Computed values

HfZrO4 (hafnium zirconate) [Pc], vacancy–Mg defect pair (Vac(O)–Mg(Hf)), an ordered alloy
functional: r²SCAN
remark: the host may rearrange around Mg_Hf–v_O(+2); a lower state of Mg_Hf–v_O(+2) may be missing
metastable (2+/1+) thermodynamic transition level above the valence band edge: 0.31 eV

α-Al2O3 [R-3c], C on Al's site next to Zr on Al's site
functional: HSE06
remark: C_Al–Zr_Al(-2) has rearranged away from the named sites; the host may rearrange around C_Al–Zr_Al(-2)
metastable (1-/2-) thermodynamic transition level above the valence band edge: 5.37 eV
metastable (1-/2-) thermodynamic transition level below the conduction band edge: 2.74 eV

monoclinic hafnium dioxide [P2_1/c], Sr–Lu defect pair (Sr(Hf)–Lu(Hf))
functional: r²SCAN
metastable (2-/3-) thermodynamic transition level above the valence band edge: 0.81 eV

monoclinic gallia, Ge–C defect pair (Ge(Ga)–C(O))
functional: HSE06
remark: the host may rearrange around C_O–Ge_Ga(+7); C_O–Ge_Ga(+7) may not be converged
metastable (7+/6+) thermodynamic transition level above the valence band edge: 1.26 eV
metastable (7+/6+) thermodynamic transition level below the conduction band edge: 2.92 eV